compound & space group & functional & remark & result \\
\hline
Tl$_{3}$LaEr$_{2}$Te$_{6}$ & C2/m, No. 12 & r2SCAN+rVV10 & - & distance to the next valence band 0.88 eV \\
Ca$_{2}$MnVO$_{7}$ & Cm, No. 8 & r2SCAN+U & without LO-TO splitting & top optical phonon 925 cm⁻¹ \\
LaH$_{2}$I & P-3m1, No. 164 & LDA & - & static permittivity 9 \\
TaW & Cmmm, No. 65 & PBEsol + spin-orbit coupling & - & plasma energy 7.6 eV; root mean square Fermi speed 0.69 ×10⁶ m/s; states of both spins at Fermi level 0.78 per eV per atom; electron phonon coupling lambda 0.38; transport electron phonon coupling 0.36; phonon energy below which half of the transport coupling lies 18 meV \\